Computed values

crystal; symmetry; method; reflectivity for light of wavelength 450 nm [%]; reflectivity for light of wavelength 550 nm [%]; reflectivity for light of wavelength 633 nm [%]; reflectivity for light of wavelength 650 nm [%]
ordered ScSe₀.₈S₀.₂; No. 87; r2SCAN meta-GGA; 11; 39; 59; 61
La₆YMg₅; No. 65; r2SCAN meta-GGA; 58; 58; 63; 63
Mn2AsP; Pmma; r2SCAN meta-GGA; 40; 53; 57; 58
Ba2Zn6Ga3; P-62m; r2SCAN meta-GGA; 50; 57; 61; 60
NiAuO₂; No. 194; r2SCAN+U; 21; 15; 22; 23
Ca₃Ru₂Ge₇; No. 65; r2SCAN meta-GGA; 48; 47; 50; 51
Rb₃Li₂GaF₉; No. 164; r2SCAN meta-GGA; 3; 2; 2; 2
Mg2Ir2Si; P4/mbm; r2SCAN meta-GGA; 48; 53; 51; 52
YNiCu₄; No. 187; r2SCAN meta-GGA; 59; 61; 60; 61
Pd4Pt; I4/m; r2SCAN meta-GGA; 69; 72; 75; 76
Ta2NbBe9; R-3m; r2SCAN meta-GGA; 47; 49; 54; 55
HfCoGa₂; No. 107; r2SCAN meta-GGA; 51; 50; 51; 51
Sc₆Ge₂SeS₃; No. 12; r2SCAN meta-GGA; 36; 40; 40; 40
La₂BiSe; No. 166; r2SCAN+rVV10; 34; 33; 28; 28
HfZr₄Rh; No. 12; r2SCAN meta-GGA; 53; 57; 60; 61
Ti₂Pt₈Si; No. 71; r2SCAN meta-GGA; 60; 59; 57; 57
ErIrGa; No. 62; r2SCAN meta-GGA; 50; 52; 52; 53
Cu₄AlSi; No. 63; r2SCAN meta-GGA; 56; 63; 61; 62
BaZnGa₂; No. 166; r2SCAN meta-GGA; 48; 50; 48; 49
LiRuIn2; Fm-3m; r2SCAN meta-GGA; 54; 52; 58; 59
TaNb₂Sn; No. 131; r2SCAN meta-GGA; 53; 54; 56; 56
NbW2Mo3; Imma; r2SCAN meta-GGA; 59; 58; 60; 60
TiPd₁₂Bi₃; No. 123; r2SCAN meta-GGA; 62; 65; 63; 62
HfTaNb₂; No. 123; r2SCAN meta-GGA; 44; 46; 66; 68
BaAu₂Sn₄; No. 136; r2SCAN meta-GGA; 68; 70; 69; 69
TaIrSi; No. 11; r2SCAN meta-GGA; 51; 54; 53; 54
RuRhGa₂; No. 225; r2SCAN meta-GGA; 53; 43; 40; 40
ScZr₂Au; No. 99; r2SCAN meta-GGA; 51; 58; 65; 65
Ce₆Mg₂₃Sb; No. 225; r2SCAN meta-GGA; 59; 59; 59; 59
PdSnBi; No. 216; r2SCAN+rVV10; 62; 66; 63; 65
As₂TeSe₆; No. 12; r2SCAN+rVV10; 51; 48; 42; 41
Ag3TeSe2; C2/m; r2SCAN+rVV10; 32; 29; 30; 30